Computed values

[r2SCAN, calibrated] cubic ScFe10Co5Be32 (space group F-43m, cubic), element: Fe: ⁵⁷Fe Mössbauer isomer shift δ = 0.15 mm/s